{"formula": "amorphous Si77B23 oxynitride with 50% N", "xc": "r2SCAN+rVV10", "remark": "a learned potential made the glass", "longitudinal speed of sound [km/s]": 8.04, "transverse speed of sound [km/s]": 4.60}
{"formula": "a-BSiON (23.2 at.% B, 15.5 at.% Si, 52.1 at.% O and 9.2 at.% N)", "xc": "r2SCAN+rVV10", "remark": "a learned potential made the glass", "longitudinal speed of sound [km/s]": 5.25, "transverse speed of sound [km/s]": 2.93}
{"formula": "a-SiAlBON (25.3 at.% Si, 9.7 at.% Al, 2.2 at.% B, 51.5 at.% O and 11.3 at.% N)", "xc": "r2SCAN+rVV10", "remark": "a learned potential made the glass", "longitudinal speed of sound [km/s]": 7.03, "transverse speed of sound [km/s]": 4.12}